1. cubic Zr$_3$InC (No. 221): r²SCAN+rVV10 volume of the conventional unit cell 94.74 Å³, number of atoms in the cell 5
2. monoclinic SO$_3$ (No. 14): r²SCAN+D3(BJ)+SOC volume of the conventional unit cell 207.5 Å³, number of formula units Z 4
3. rhombohedral Sc$_4$PtNi$_2$In (No. 166): r²SCAN+rVV10 volume of the conventional unit cell (hexagonal axes, Z = 3) 424.7 Å³
4. cotunnite-type SrCl2 (Pnma): PBE volume of the conventional unit cell (Z = 4) 321.5 Å³
5. rhombohedral ordered Rb$_{0.5}$Na$_{0.5}$DyO$_2$ (No. 166): r2SCAN volume of the conventional unit cell (hexagonal axes) 368.9 Å³, number of atoms in the cell 24
6. tetragonal ordered Mg$_{0.25}$Cd$_{0.25}$Zn$_{0.5}$O (No. 121): r2SCAN volume of the conventional unit cell (16 atoms) 205.5 Å³
7. InGa3Te4 (P3m1): LDA volume of the conventional unit cell (8 atoms) 239.4 Å³
8. rhombohedral Li$_4$Fe$_3$GaO$_8$ (No. 166): r²SCAN+U+rVV10 volume of the conventional unit cell (hexagonal axes, 48 atoms) 431.0 Å³, volume per atom 8.980 Å³
9. tetragonal UPd2Si2 (I4/mmm): r2SCAN volume of the conventional unit cell 172.0 Å³, number of formula units Z 2, volume per atom 17.20 Å³
10. hexagonal ordered Ta$_{0.4}$Nb$_{0.6}$N (No. 187): PBEsol volume of the conventional unit cell (10 atoms) 106.4 Å³, volume per atom 10.64 Å³
11. CsPrS2 (P63/mmc): HSEsol volume of the conventional unit cell (Z = 2) 245.9 Å³
12. orthorhombic SrGaP (No. 62): PBEsol volume of the conventional unit cell (Z = 4) 282.3 Å³